{"compound": "Sc5NO5", "space_group": "C2/m, no. 12", "system": "point defect V_Sc^{0} (site 1 of 3), 33-atom supercell", "method": "r2SCAN", "average outward relaxation of the first-neighbor shell around the defect [Å]": 0.153, "greatest distance moved by any host atom [Å]": 0.209}
{"compound": "CrSnO2", "space_group": "R-3m, no. 166", "system": "point defect V_Sn^{0}, 28-atom supercell", "method": "r2SCAN", "average outward relaxation of the first-neighbor shell around the defect [Å]": 0.055, "greatest distance moved by any host atom [Å]": 0.213}
{"compound": "Ga5Al2As5Sb2", "space_group": "Cm, no. 8", "system": "point defect V_Sb^{0} (next to 4 Ga), 42-atom supercell", "method": "r2SCAN", "average outward relaxation of the first-neighbor shell around the defect [Å]": -0.295, "greatest distance moved by any host atom [Å]": 0.791}
{"compound": "Sr2Rh5Ge4", "space_group": "Fmmm, no. 69", "system": "point defect V_Rh^{0} (site 3 of 3), 33-atom supercell", "method": "r2SCAN", "average outward relaxation of the first-neighbor shell around the defect [Å]": -0.002, "greatest distance moved by any host atom [Å]": 0.225}
{"compound": "AuCu5Ga2", "space_group": "I4/mmm, no. 139", "system": "point defect Au_Cu^{0} (next to 2 Au, 6 Cu and 4 Ga), 32-atom supercell", "method": "r2SCAN", "average outward relaxation of the first-neighbor shell around the defect [Å]": 0.064, "greatest distance moved by any host atom [Å]": 0.108}
{"compound": "Cr2GaC (chromium gallium carbide)", "space_group": "R-3m, no. 166", "system": "point defect V_Ga^{0}, 28-atom supercell", "method": "PBEsol", "average outward relaxation of the first-neighbor shell around the defect [Å]": -0.017, "greatest distance moved by any host atom [Å]": 0.066}
{"compound": "Bi2InSe4I", "space_group": "C2/m", "system": "neutral Se-on-Bi antisite, 24-atom cell", "method": "r2SCAN", "average outward relaxation of the first-neighbor shell around the defect [Å]": 0.024, "greatest distance moved by any host atom [Å]": 0.295}
{"compound": "Sc2HfB6", "space_group": "P6/mmm, no. 191", "system": "point defect Hf_Sc^{0}, 27-atom supercell", "method": "r2SCAN", "average outward relaxation of the first-neighbor shell around the defect [Å]": -0.002, "greatest distance moved by any host atom [Å]": 0.004}
{"compound": "Ge5Si11", "space_group": "Cm, no. 8", "system": "point defect V_Si^{0} (site 8 of 11), 32-atom supercell", "method": "r2SCAN", "average outward relaxation of the first-neighbor shell around the defect [Å]": -0.114, "greatest distance moved by any host atom [Å]": 0.366}
{"compound": "ScBiS2", "space_group": "P1, no. 1", "system": "point defect V_S^{0} (site 4 of 4), 32-atom supercell", "method": "r2SCAN", "average outward relaxation of the first-neighbor shell around the defect [Å]": 0.359}
{"compound": "ZrSn3S5Se3", "space_group": "P3m1, no. 156", "system": "point defect V_S^{0} (site 4 of 5), 36-atom supercell", "method": "HSE06+D3", "average outward relaxation of the first-neighbor shell around the defect [Å]": 0.073, "greatest distance moved by any host atom [Å]": 0.620}
{"compound": "Nb6C3N", "space_group": "R3, no. 146", "system": "point defect V_C^{0} (site 2 of 3), 40-atom supercell", "method": "r2SCAN", "average outward relaxation of the first-neighbor shell around the defect [Å]": 0.021, "greatest distance moved by any host atom [Å]": 0.133}
{"compound": "Hf4MoC3N2", "space_group": "R-3m, no. 166", "system": "point defect V_Hf^{0} (site 1 of 2), 30-atom supercell", "method": "r2SCAN", "average outward relaxation of the first-neighbor shell around the defect [Å]": 0.122, "greatest distance moved by any host atom [Å]": 0.139}
{"compound": "AuCu2GaS4", "space_group": "I-42m, no. 121", "system": "point defect S_Au^{0}, 32-atom supercell", "method": "r2SCAN", "average outward relaxation of the first-neighbor shell around the defect [Å]": 0.070, "greatest distance moved by any host atom [Å]": 0.260}
{"compound": "CdIn2SeTe3", "space_group": "P1, no. 1", "system": "point defect In_Se^{0}, 35-atom supercell", "method": "r2SCAN", "average outward relaxation of the first-neighbor shell around the defect [Å]": 0.132, "greatest distance moved by any host atom [Å]": 0.387}
{"compound": "ZrTiPd2Cu2Al2", "space_group": "P-4m2, no. 115", "system": "point defect Ti_Zr^{0}, 32-atom supercell", "method": "r2SCAN", "average outward relaxation of the first-neighbor shell around the defect [Å]": -0.057, "greatest distance moved by any host atom [Å]": 0.095}
{"compound": "CuGaSnSe4", "space_group": "I-4, no. 82", "system": "point defect V_Se^{0}, 35-atom supercell", "method": "r2SCAN", "average outward relaxation of the first-neighbor shell around the defect [Å]": -0.048, "greatest distance moved by any host atom [Å]": 0.582}